CrP2S6 (R3) by r2SCAN+rVV10 => magnetic moment per atom 0.2 μB/atom
La3BiO6 (#63) by r2SCAN meta-GGA => magnetic moment per atom 0.0 μB/atom
gadolinium orthovanadate (#13), constrained to the GdTaO4 lattice by r2SCANh => magnetic moment per atom 1.2 μB/atom
Sr16Ge15SiO48 (#225) by r2SCANh => magnetic moment per atom 0.0 μB/atom